First-principles data

1. Rh6SiAsP(001) (I4mm): PET-MAD, on structures that it relaxed and DFT didn't (remark: on the second side of (001), nearest to Rh) activation energy for dissociative chemisorption of N2(g) (ML potential energies and geometries) 2.60 eV, activation energy for N2* dissociation (ML potential energies and geometries) 3.33 eV, ETS for N2 dissociation (relaxed and evaluated with an ML potential) 2.60 eV, N2 dissociation final-state energy EFS (adjacent fragments, ML potential energies and geometries) 2.15 eV
2. W4TcP5(10-13) (P-6m2): PET-MAD (on structures that it relaxed, not DFT) activation energy for dissociative chemisorption of N2(g) (ML potential energies and geometries) 0.26 eV, activation energy for N2* dissociation (ML potential energies and geometries) 1.88 eV